According to r²SCAN+rVV10, Mg3BiSb in P3m1 has a rms displacement along one axis at 298 K (Mg) of 0.143 Å, a rms displacement along one axis at 298 K (Bi) of 0.128 Å and a rms displacement along one axis at 298 K (Sb) of 0.121 Å.
According to DFT (r2SCAN), L12 Pt$_3$Sc has a rms displacement along one axis at 298 K (Sc) of 0.067 Å and a rms displacement along one axis at 298 K (Pt) of 0.061 Å.
At the DFT (r2SCAN) level, rhombohedral Au$_3$SbS$_3$ in R3c shows a rms displacement along one axis at 298 K (Au) of 0.140 Å, a rms displacement along one axis at 298 K (Sb) of 0.125 Å and a rms displacement along one axis at 298 K (S) of 0.127 Å.
According to r²SCAN+U, orthorhombic FeSrNaF$_6$ in P2$_1$2$_1$2$_1$ has a rms displacement along one axis at 298 K (Na) of 0.123 Å, a rms displacement along one axis at 298 K (Sr) of 0.109 Å, a rms displacement along one axis at 298 K (Fe) of 0.105 Å and a rms displacement along one axis at 298 K (F) of 0.148 Å.
According to DFT (r2SCAN), BiZnO3 in R3 has a rms displacement along one axis at 298 K (Bi) of 0.084 Å, a rms displacement along one axis at 298 K (Zn) of 0.095 Å and a rms displacement along one axis at 298 K (O) of 0.098 Å.
According to r²SCAN+U, MnSc2VO6 in P1 has a rms displacement along one axis at 298 K (Mn) of 0.077 Å, a rms displacement along one axis at 298 K (Sc) of 0.068 Å, a rms displacement along one axis at 298 K (V) of 0.063 Å and a rms displacement along one axis at 298 K (O) of 0.076 Å.
At the DFT (r2SCAN) level, hexagonal PbAl$_5$Ba$_5$ in P$\bar{6}$m2 shows a rms displacement along one axis at 298 K (Ba) of 0.130 Å, a rms displacement along one axis at 298 K (Al) of 0.114 Å and a rms displacement along one axis at 298 K (Pb) of 0.140 Å.
At the DFT (r2SCAN) level, Mn2AlCr3S8 in R-3m shows a rms displacement along one axis at 298 K (Mn) of 0.089 Å, a rms displacement along one axis at 298 K (Al) of 0.087 Å, a rms displacement along one axis at 298 K (Cr) of 0.076 Å and a rms displacement along one axis at 298 K (S) of 0.082 Å.
At the r²SCAN+rVV10 level, stannite-type CdCu$_2$GeTe$_4$ shows a rms displacement along one axis at 298 K (Cu) of 0.135 Å, a rms displacement along one axis at 298 K (Cd) of 0.136 Å, a rms displacement along one axis at 298 K (Ge) of 0.104 Å and a rms displacement along one axis at 298 K (Te) of 0.110 Å.
According to DFT (r2SCAN), tetragonal PdRb$_2$H$_4$ in P4$_2$/mnm has a rms displacement along one axis at 298 K (Rb) of 0.175 Å, a rms displacement along one axis at 298 K (Pd) of 0.149 Å and a rms displacement along one axis at 298 K (H) of 0.220 Å.
According to r²SCAN+U, tetragonal Cr$_2$Sr$_3$O$_6$ in I4/mmm has a rms displacement along one axis at 298 K (Sr) of 0.076 Å, a rms displacement along one axis at 298 K (Cr) of 0.059 Å and a rms displacement along one axis at 298 K (O) of 0.088 Å.
According to r²SCAN+U, tetragonal MnCoNiF$_6$ in P4$_2$nm has a rms displacement along one axis at 298 K (Ni) of 0.079 Å, a rms displacement along one axis at 298 K (Co) of 0.081 Å, a rms displacement along one axis at 298 K (Mn) of 0.087 Å and a rms displacement along one axis at 298 K (F) of 0.109 Å.